DFT results

formula & theory & remark & vibrational thermal conductivity at 300 K [W/(m K)] \\
\hline
a-Fe60Ni12B28 (at.%) & r²SCAN & a learned potential made the glass; this method failed its lab check & 0.90 \\
amorphous Co85Nb10Zr5 & r²SCAN & a learned potential made the glass; some cells are partly ordered; this method failed its lab check & 0.91 \\
a-Co65Nb16B19 (at.%) & r²SCAN & a learned potential made the glass; this method failed its lab check & 0.84 \\